Compound & Symmetry & Functional & Remark & Result \\
\hline
rock-salt ZrC & Fm$\bar{3}$m & r²SCAN & - & unit cell volume 104.6 Å³; number of formula units Z 4 \\
lutetium gallium germanide LuGaGe & Cmcm & r²SCAN & - & unit cell volume 233.4 Å³; number of atoms in the cell 12; volume per atom 19.45 Å³ \\
Ba-Mg-Ga compound BaMgGa$_{4}$ & P6/mmm & GGA-PBEsol & - & unit cell volume (6 atoms) 135.3 Å³; volume per atom 22.56 Å³ \\
perovskite MgGeO3 & Pnma & GGA-PBEsol & - & unit cell volume (Z = 4) 184.7 Å³; volume per atom 9.236 Å³ \\
Li3 S3 Sb1 & R3c & r2SCAN+rVV10 & - & unit cell volume (hexagonal axes, Z = 6) 820.7 Å³ \\
As1 Sb1 Sc2 Se6 & Pm & WC & - & unit cell volume 249.8 Å³; number of formula units Z 1 \\
rubidium potassium scandium fluoride Rb$_{2}$KScF$_{6}$ & I4/m & r²SCAN & - & unit cell volume (20 atoms) 363.0 Å³ \\
TiPt3Cu2 & Cmmm & PET-OMAD-S (machine-learned potential) & - & unit cell volume 164.9 Å³; number of formula units Z 2 \\
Mg-Ag-Cu compound MgAgCu$_{2}$ & I4/mmm & HISS+SOC & - & unit cell volume 120.1 Å³; number of atoms in the cell 8 \\
zinc-blende ScN & F$\bar{4}$3m & DFT-LDA & - & unit cell volume (Z = 4) 110.5 Å³; volume per atom 13.82 Å³ \\
bcc Ta & - & GGA-PBE & - & unit cell volume 36.59 Å³; number of atoms in the cell 2 \\
C1 P3 S4 Y8 & R$\bar{3}$m & r²SCAN & - & unit cell volume (hexagonal axes) 1025 Å³; number of atoms in the cell 48 \\
NaOCN & R3m & HSE06+D3 & - & unit cell volume (hexagonal axes) 163.8 Å³; number of formula units Z 3 \\
F6 Rb1 Sb1 & R$\bar{3}$ & r²SCAN & - & unit cell volume (hexagonal axes) 386.9 Å³; number of formula units Z 3 \\
CF$_{4}$ phase II & - & r2SCAN+D3(BJ) & - & unit cell volume 252.8 Å³; number of atoms in the cell 20 \\
magnesium aluminum selenide MgAl$_{2}$Se$_{4}$ & P$\bar{4}$2m & r²SCAN & - & unit cell volume (7 atoms) 177.1 Å³ \\
cesium tin bromide Cs$_{3}$Sn$_{2}$Br$_{9}$ & P$\bar{3}$m1 & r2SCAN+rVV10 & - & unit cell volume 1004 Å³; number of atoms in the cell 28 \\
Hg4 S6 Si1 & Cc & r²SCAN & - & unit cell volume 1050 Å³; number of formula units Z 4 \\
sodium titanium oxide NaTi$_{2}$O$_{4}$ & P1 & r²SCAN & - & unit cell volume 172.2 Å³; number of atoms in the cell 14 \\
Ge2 Sc2 Te5 & P$\bar{3}$m1 & rev-vdW-DF2 & - & unit cell volume (9 atoms) 256.9 Å³ \\
Mn-Fe-Sn compound MnFe$_{5}$Sn$_{2}$ & Amm2 & GGA-PBEsol & - & unit cell volume (16 atoms) 211.6 Å³ \\
molybdenum palladium selenide MoPd$_{3}$Se$_{8}$ & R$\bar{3}$ & r²SCAN & doubtful: a missing or small moment may come from starting with too little spin, or none & unit cell volume (hexagonal axes, 36 atoms) 714.7 Å³ \\
LaCd2SbO6 & R3 & PBE0 & - & unit cell volume (hexagonal axes, 30 atoms) 405.3 Å³ \\
B1 Cu2 Ga1 Se1 Te3 & P1 & r²SCAN & - & unit cell volume 184.8 Å³; number of formula units Z 1 \\
Pd-Ni-Ru compound Pd$_{2}$NiRu$_{5}$ & I4/mmm & PET-OMat-S (machine-learned potential) & - & unit cell volume (Z = 2) 220.7 Å³ \\
In2PSb & I-42d & r²SCAN & - & unit cell volume 481.4 Å³; number of formula units Z 4 \\
Cd2BeSeTe2 & P3m1 & revPBE+D3(BJ) & - & unit cell volume (6 atoms) 164.2 Å³ \\
AgAuO & Cmme & PBE+D4 & - & unit cell volume 210.3 Å³; number of atoms in the cell 12 \\
niobium molybdenum oxide Nb$_{2}$MoO$_{8}$ & P1 & r²SCAN & - & unit cell volume (11 atoms) 154.9 Å³ \\
C2 Si1 Sn1 & P$\bar{4}$m2 & GGA-PBE & - & unit cell volume 52.70 Å³; number of formula units Z 1 \\
Be2 Cl1 N2 Y1 & P$\bar{6}$m2 & MS2 & - & unit cell volume 70.14 Å³; number of formula units Z 1 \\
Ta-V compound TaV$_{2}$ & Cmmm & r²SCAN & - & unit cell volume 179.8 Å³; number of atoms in the cell 12 \\